Simulation summary

* LaTaO₄ [P2/c, No. 13], uniaxial [001] strain of -1%: WC hole effective mass (harmonic mean over directions) 1.814 m_e, energy difference ΔE with respect to the unstrained lattice 0.791 meV atom⁻¹, uniaxial stress (tension positive) -1.836 GPa
* cubic BaF₂ [Fm3̄m, No. 225], uniaxially strained by +3% along [110], zero transverse strain: LDA (remark: doubtful) hole effective mass (harmonic mean over directions) 3.325 m_e
* HfSiO₄ [Fmmm, No. 69]: TPSS (remark: doubtful) hole effective mass (harmonic mean over directions) 1.778 m_e
* diamond (C), uniaxially strained by +1.6% along [001], zero transverse strain: PBE+D2 hole effective mass (harmonic mean over directions) 0.343 m_e, energy difference ΔE with respect to the unstrained lattice 4.732 meV atom⁻¹, uniaxial stress (tension positive) 16.81 GPa [experimental value: unstrained C (diamond, Fd-3m): hole mass 1.1 m_e (300 K)]
* open-framework Si (Si24) [Cmcm, No. 63], under 6 GPa pressure: GFN1-xTB (tight binding) hole effective mass (harmonic mean over directions) 0.438 m_e [experimental value: Si (Fd-3m) at ambient pressure: hole mass 0.49 m_e (300 K)]
* BaGe2O5 [P-1]: LAK hole effective mass (harmonic mean over directions) 2.670 m_e
* β-NaN₃: r2SCAN+rVV10 hole effective mass (harmonic mean over directions) 2.054 m_e
* BaMg₂Sb₂ [P3̄m1, No. 164]: LDA (VWN) hole effective mass (harmonic mean over directions) 0.221 m_e
* Li₂CN₂ [I4/mmm, No. 139], uniaxial [001] strain of +2%: PBE hole effective mass (harmonic mean over directions) 1.173 m_e, energy difference ΔE with respect to the unstrained lattice 1.425 meV atom⁻¹, uniaxial stress (tension positive) 1.987 GPa
* antifluorite Na₂O, uniaxial [001] strain of -3%: optB88-vdW (remark: doubtful) hole effective mass (harmonic mean over directions) 1.391 m_e
* NaLi₂P [Fm3̄m, No. 225]: PBEsol hole effective mass (harmonic mean over directions) 0.359 m_e, arithmetic mean of the Voigt and Reuss shear moduli 30.07 GPa, isotropic Young's modulus in the Voigt–Reuss–Hill (VRH) scheme 72.34 GPa, elastic constant C11 73.84 GPa, elastic constant C12 23.93 GPa
* BaMg₂P₂ [P3̄m1, No. 164]: PBEsol hole effective mass (harmonic mean over directions) 0.337 m_e
* RbScSiO₄ [P6₃, No. 173]: LDA (remark: doubtful) hole effective mass (harmonic mean over directions) 2.529 m_e
* ordered LiTa₀.₅Nb₀.₅O₃ [C2, No. 5], uniaxial [010] strain of +1%: MS2 hole effective mass (harmonic mean over directions) 1.570 m_e
* In₃GaAl₂N₆ [Cm, No. 8]: r2SCAN hole effective mass (harmonic mean over directions) 0.460 m_e
* α-V2O5 [Pmmn], -3.6% biaxial strain in the (001) plane: r2SCAN hole effective mass (harmonic mean over directions) 3.520 m_e, energy difference ΔE with respect to the unstrained lattice 27.55 meV atom⁻¹, avg. in-plane stress (+ = tension) -9.699 GPa
* CdInAlO₄ [Imma, No. 74], +3% biaxial strain parallel to (001): optB86b-vdW hole effective mass (harmonic mean over directions) 1.368 m_e
* ordered YIn₀.₅Ga₀.₅O₃ [P6̄m2, No. 187], uniaxially strained by +2% along [112̄0], zero transverse strain: r2SCAN hole effective mass (harmonic mean over directions) 1.228 m_e, energy difference ΔE with respect to the unstrained lattice 3.962 meV atom⁻¹, uniaxial stress (tension positive) 4.685 GPa
* CdZnTe2 [P3m1], on the lattice of HgZnTe2: LDA hole effective mass (harmonic mean over directions) 0.178 m_e
* ordered CsMg₀.₅Cd₀.₅Br₃ [P3̄m1, No. 164]: PBEsol (remark: doubtful) hole effective mass (harmonic mean over directions) 1.276 m_e
* ordered Ba₀.₅Sr₀.₅HfO₃ [Fm3̄m, No. 225]: rSCAN (remark: doubtful) hole effective mass (harmonic mean over directions) 1.221 m_e
* 2H-SiC [P6₃mc, No. 186]: RPBE hole effective mass (harmonic mean over directions) 0.680 m_e [experimental value: SiC (alpha, wurtzite, P63mc): hole mass 1 m_e (300 K)]
* ZnSiN₂ [P3m1, No. 156]: mBJ hole effective mass (harmonic mean over directions) 0.864 m_e
* B₂PSb [R3m, No. 160], uniaxially strained by +3% along [0001], zero transverse strain: PBE+D3 (remark: doubtful: the gap is so narrow that the bands may be inverted) hole effective mass (harmonic mean over directions) 0.263 m_e
* zinc-blende BN, +1% biaxial strain parallel to (001): BLYP hole effective mass (harmonic mean over directions) 0.538 m_e, energy difference ΔE with respect to the unstrained lattice 2.905 meV atom⁻¹, avg. in-plane stress (+ = tension) 8.327 GPa
* ordered CdTe₀.₇₅S₀.₂₅ [Cm, No. 8]: PBEsol hole effective mass (harmonic mean over directions) 0.147 m_e, arithmetic mean of the Voigt and Reuss shear moduli 14.06 GPa, isotropic Young's modulus in the Voigt–Reuss–Hill (VRH) scheme 38.18 GPa, highest zone-center phonon frequency of the computed cell 247.0 1/cm, mixing enthalpy with respect to P63mc CdS and P63mc CdTe 29.85 meV atom⁻¹, νH 0.357
* YScN2 [P3m1]: PBEsol hole effective mass (harmonic mean over directions) 0.445 m_e, arithmetic mean of the Voigt and Reuss shear moduli 50.80 GPa, isotropic Young's modulus in the Voigt–Reuss–Hill (VRH) scheme 136.1 GPa, elastic constant C11 193.8 GPa, elastic constant C12 149.9 GPa
* wurtzite AlN [P63mc], -1% biaxial strain in the (0001) plane: LDA hole effective mass (harmonic mean over directions) 0.770 m_e
* zinc-blende CdTe [F-43m], at 4 GPa: PBEsol hole effective mass (harmonic mean over directions) 0.160 m_e, arithmetic mean of the Voigt and Reuss shear moduli 11.98 GPa, isotropic Young's modulus in the Voigt–Reuss–Hill (VRH) scheme 33.70 GPa, elastic constant C11 68.72 GPa, elastic constant C12 55.24 GPa [experimental value: CdTe (F-43m) at ambient pressure: shear modulus 14 GPa (polycrystal, 298 K), C12 36.8 GPa (298 K); CdTe (zinc blende, F-43m) at ambient pressure: C11 53.3 GPa; CdTe (zincblende, F-43m) at ambient pressure: hole mass 0.66 m_e, Young's modulus 37 GPa]
* ScGa₂N₃ [Imm2, No. 44]: rVV10 (remark: doubtful) hole effective mass (harmonic mean over directions) 1.308 m_e
* cristobalite-type BPO4 [I-4], +0.5% biaxial strain in the (001) plane: PBEsol (remark: doubtful) hole effective mass (harmonic mean over directions) 3.662 m_e
* GeSiO4 [Cmmm], +2% uniaxial strain along [100]: PBEsol hole effective mass (harmonic mean over directions) 1.298 m_e, energy difference ΔE with respect to the unstrained lattice 4.815 meV atom⁻¹, uniaxial stress (tension positive) 8.998 GPa